Computed values

| formula | space group | method | result | measured |
|---|---|---|---|---|
| Ba₂CuO₂F₂ | I4/mmm | DFT-r2SCAN | energy above hull (E_hull) 7 meV per atom; cohesive energy Ec 5.05 eV/atom; mass per unit volume 6.06 g/cc | - |
| Cs₂MgNp₂Se₆ | C2/m | r2SCAN+rVV10 | energy above hull (E_hull) 24 meV per atom; cohesive energy Ec 4.26 eV/atom; mass per unit volume 5.54 g/cc | - |
| Cs₃AuH₄ | Imm2 | r2SCAN+rVV10 | energy above hull (E_hull) 55 meV per atom; cohesive energy Ec 2.19 eV/atom; mass per unit volume 5.25 g/cc; formation energy with SOC -0.261 eV/atom | - |
| genthelvite (Zn₄Be₃Si₃O₁₂S) | - | DFT-r2SCAN | energy above hull (E_hull) 0.0 meV per atom; cohesive energy Ec 5.49 eV/atom; mass per unit volume 3.73 g/cc | density 3.59 g/cm³ (genthelvite, single crystal, natural crystal) |
| C₆HCl₄NO₂ | P1̄ | r2SCAN+rVV10 | energy above hull (E_hull) 383 meV per atom; cohesive energy Ec 4.69 eV/atom; mass per unit volume 1.98 g/cc | - |
| Zn₂NCl | Pna2₁ | DFT-r2SCAN | energy above hull (E_hull) 0.0 meV per atom; cohesive energy Ec 2.90 eV/atom; mass per unit volume 4.44 g/cc | - |
| RbTlCuCl₅ | C2/c | r2SCAN+U+rVV10 | energy above hull (E_hull) 49 meV per atom; mass per unit volume 3.96 g/cc; formation energy with SOC -1.181 eV/atom | - |
| InGaF₆ | R3̄ | DFT-r2SCAN | energy above hull (E_hull) 0.0 meV per atom; cohesive energy Ec 4.17 eV/atom; mass per unit volume 4.78 g/cc | - |
| TaCu₃Po₂Se₂ | Cmm2 | r2SCAN+rVV10 | energy above hull (E_hull) 59 meV per atom; cohesive energy Ec 4.18 eV/atom; mass per unit volume 7.95 g/cc; formation energy with SOC -0.255 eV/atom | - |
| Tl2MnPuCl8 | P2/m | r2SCAN+U+rVV10 | energy above hull (E_hull) 80 meV per atom; mass per unit volume 4.62 g/cc; formation energy with SOC -1.580 eV/atom | - |
| MgTi₂Si₄O₁₂ | P1 | r2SCAN+U | energy above hull (E_hull) 27 meV per atom; mass per unit volume 3.28 g/cc | - |
| Ag₂SnTeO₆ | C2/m | DFT-r2SCAN | energy above hull (E_hull) 71 meV per atom; cohesive energy Ec 3.80 eV/atom; mass per unit volume 7.72 g/cc; formation energy with SOC -0.954 eV/atom | - |
| LiBe2AlS4 | I-42m | DFT-r2SCAN | energy above hull (E_hull) 56 meV per atom; cohesive energy Ec 4.37 eV/atom; mass per unit volume 2.24 g/cc | - |
| CaBiCuS₃ | P2₁/m | DFT-r2SCAN | energy above hull (E_hull) 57 meV per atom; cohesive energy Ec 3.86 eV/atom; mass per unit volume 5.07 g/cc; formation energy with SOC -0.943 eV/atom | - |
| SrYbH₂Cl₂ | P4mm | DFT-r2SCAN | energy above hull (E_hull) 44 meV per atom; cohesive energy Ec 3.59 eV/atom; mass per unit volume 5.18 g/cc; formation energy with SOC -1.720 eV/atom | - |
| tetragonal FeS | - | r2SCAN+rVV10 | energy above hull (E_hull) 0.0 meV per atom; cohesive energy Ec 4.53 eV/atom; mass per unit volume 3.97 g/cc | density 4.3 g/cm³ (mackinawite, natural mineral, minor Ni, calculated from X-ray cell); FeS (phase not stated): cohesive energy 792 kJ/mol, or 4.1 eV per atom (heats of formation) |